Simulation summary

Within vdW-DF-C09, In4GaP5 (I-4) is found to have a unit cell volume of 497.6 Å³ and a number of formula units Z of 2.

Within SevenNet-l3i5 (machine-learned potential), SrPtSn3 (No. 42) is found to have a cell volume (Z = 4) of 542.7 Å³.

Within r2SCAN, MoSi2-type OsAl2 is found to have a unit-cell volume of 82.62 Å³ and a number of formula units Z of 2.

Within r2SCAN, AlSb (No. 216) is found to have a unit cell volume (Z = 4) of 235.0 Å³ and a volume per atom of 29.38 Å³.

Within r2SCAN, AgCuS (No. 63) is found to have a unit cell volume of 221.5 Å³ and a number of formula units Z of 4.

Within PBE+U, CaLaVO4 (No. 39) is found to have a unit cell volume (28 atoms) of 378.3 Å³ and a volume per atom of 13.51 Å³.

RbKLa2S4 (No. 12) was studied in PBE, where its volume of the unit cell equals 485.7 Å³ and its number of formula units Z equals 2.

Cr2Se3 (No. 163) was studied in r2SCAN, where its unit-cell volume equals 408.9 Å³, its number of formula units Z equals 4 and its volume per atom equals 20.45 Å³.

GaIn2N3 (No. 156) was studied in CHGNet 0.3.0+D3(BJ) (machine-learned potential), where its unit cell volume (6 atoms) equals 85.40 Å³.

Within HSE06, LiCuHgSiS4 (I-4) is found to have a unit cell volume (16 atoms) of 320.1 Å³ and a volume per atom of 20.00 Å³.

Ag8Ga7SbO16 (No. 1) was studied in r2SCANh, where its cell volume equals 438.7 Å³ and its number of atoms in the cell equals 32.

Cs2Sb (Pnma) was studied in HSEsol, where its unit cell volume (24 atoms) equals 1125 Å³.

Within SevenNet-0 (machine-learned potential), Y3NiPtAg3 (No. 190) is found to have a volume of the unit cell of 345.8 Å³ and a number of atoms in the cell of 16.

brannerite-type MgV2O6 was studied in r2SCAN+U, where its cell volume V equals 201.8 Å³ and its number of atoms in the cell equals 18.

Within r2SCAN, ordered Cd0.25Zn0.75Te (No. 115) is found to have a unit cell volume of 241.1 Å³ and a number of atoms in the cell of 8.

K2NaAsCl6 (No. 225) was studied in PBEsol, where its volume of the unit cell equals 1076 Å³ and its number of formula units Z equals 4.

D022 MoNi3 (No. 139) was studied in MACE-MPA-0 (machine-learned potential), where its cell volume V equals 96.09 Å³, its number of formula units Z equals 2 and its volume per atom equals 12.01 Å³.

BaSr2La4O9 (No. 146) was studied in HSE06, where its volume of the unit cell (hexagonal axes) equals 903.8 Å³ and its number of atoms in the cell equals 48.

orthorhombic antiperovskite Ca3AsN was studied in r2SCAN, where its volume of the unit cell equals 426.6 Å³ and its number of formula units Z equals 4.

Within vdW-DF3-opt2, chalcopyrite AgGaS2 is found to have a volume of the unit cell of 344.8 Å³ and a number of formula units Z of 4.

Within HSE06, Al3Si5N9O (No. 57) is found to have a volume of the conventional unit cell (Z = 4) of 733.7 Å³.

Within PBEsol, thortveitite-type In2Ge2O7 is found to have a unit-cell volume (Z = 2) of 287.7 Å³ and a volume per atom of 13.08 Å³.

Ba2ZnNiO5 (Imma) was studied in r2SCAN+U, where its unit cell volume equals 516.2 Å³, its number of atoms in the cell equals 36 and its volume per atom equals 14.34 Å³.

In4AlAs4Bi (No. 8) was studied in PBEsol, where its unit-cell volume (Z = 2) equals 579.6 Å³.